First-principles data

HSE06, on r2SCAN's cells run on CHf₂N₄ in #164 finished: pressure derivative of the energy gap calculated with HSE06 = 14 meV per GPa, HSE06 band gap volume deformation potential = -2.64 eV